First-principles data

Formula  Space group  Method  Result
trigonal Ga1 In1 P1 Sb1  P3m1  DFT-LDA  volume of the conventional unit cell 105.5 Å³; number of formula units Z 1
trigonal Ag2 Cu3 In4 Ni3  P3m1  MACE-MPA-0 (machine-learned potential)  volume of the conventional unit cell 190.9 Å³; number of formula units Z 1
orthorhombic Be1 Mg3 Se2 Te2  Pmm2  SevenNet-l3i5 (machine-learned potential)  volume of the conventional unit cell 222.2 Å³; number of formula units Z 1
triclinic C10H12N2O3S  P-1  r²SCAN+rVV10  volume of the conventional unit cell 539.3 Å³; number of atoms in the cell 56
orthorhombic CuTa2O6 (copper(II) tantalate)  Immm  DFT (PBE)  volume of the conventional unit cell (Z = 4) 437.0 Å³
hexagonal Co2 Gd2 I1  P-6m2  r2SCAN meta-GGA  volume of the conventional unit cell 119.2 Å³; number of atoms in the cell 5; volume per atom 23.85 Å³
trigonal ordered GaTe0.25S0.75  P3m1  r²SCAN+rVV10  volume of the conventional unit cell 189.0 Å³; number of atoms in the cell 8; volume per atom 23.62 Å³
ScTaB2  Amm2  r2SCAN meta-GGA  volume of the conventional unit cell (8 atoms) 96.74 Å³
YRu2P2  I4/mmm  SG4  volume of the conventional unit cell 151.9 Å³; number of formula units Z 2
hexagonal Be1 Ge2 Hf3 Zr3  P-62m  r2SCAN meta-GGA  volume of the conventional unit cell 173.8 Å³; number of formula units Z 1
In2GaAsSb2  Imm2  PET-OMAD-S+D3(BJ) (machine-learned potential)  volume of the conventional unit cell 350.6 Å³; number of atoms in the cell 12
Pr2Pd12As7  P-3  r2SCAN meta-GGA  volume of the conventional unit cell (Z = 1) 361.6 Å³; volume per atom 17.22 Å³